{"formula": "Cd2SeTe(110) contacted by La2Sb", "xc": "r²SCAN with HSE06 band edges", "remark": "this method failed its lab check", "Schottky barrier Φn [eV]": -0.37, "Schottky barrier Φp [eV]": 1.47}